Calculations on calcium substituting for lutetium (Ca$_{\mathrm{Lu}}$) in Fr$_3$LuO$_8$P$_2$ (space group P$\bar{3}$m1, #164) with r²SCAN with HSE06 band edges (remark: further charges may be stable) yield a (0/−1) defect level above the top of the valence band of 1.42 eV and a (0/−1) defect level below the bottom of the conduction band of 4.66 eV.